crystal; symmetry; functional; result
BaLa2In2S7; Pbam; r2SCAN; "unit cell volume 600.0 Å³; number of atoms in the cell 24"
LuIrSn; P-62m; PET-OMAD-S (machine-learned potential); "unit cell volume (9 atoms) 178.0 Å³; volume per atom 19.78 Å³"
RbKCdSi; Amm2; PBEsol+D3; "unit cell volume 527.2 Å³; number of atoms in the cell 16"
Cd2SeTe; P3m1; PBEsol; unit cell volume (12 atoms) 372.9 Å³
TiSnSi8C10; R3m; PBEsol; unit cell volume (hexagonal axes, 60 atoms) 666.2 Å³
TiHfCN; P3m1; PBE; "unit cell volume (4 atoms) 45.96 Å³; volume per atom 11.49 Å³"
La16OsO16Se3S8; Cm; r2SCAN; unit cell volume (88 atoms) 1811 Å³
Mg2HgZn3O6; P3m1; MACE-MPA-0 (machine-learned potential); "unit cell volume 157.9 Å³; number of formula units Z 1"
Al4Se3S; P3m1; PBE+D3; unit cell volume (8 atoms) 196.8 Å³
MgCdZn3SSe4; Cm; HSE06; "unit cell volume 483.8 Å³; number of formula units Z 2"
CuFeO; P4/nmm; r2SCAN; "unit cell volume 61.74 Å³; number of atoms in the cell 6"
Na3CrH6; C2/m; PBEsol; unit cell volume (Z = 2) 221.5 Å³
Cd4HgS4Se; Cm; r2SCAN+rVV10; unit cell volume (20 atoms) 515.5 Å³
SmFe2B6; Immm; r2SCAN; "unit cell volume (18 atoms) 163.8 Å³; volume per atom 9.100 Å³"
LaWN3; R3c; r2SCAN; unit cell volume (hexagonal axes, Z = 6) 389.1 Å³
Ti2NbIn; Cmmm; HISS; "unit cell volume 145.3 Å³; number of atoms in the cell 8"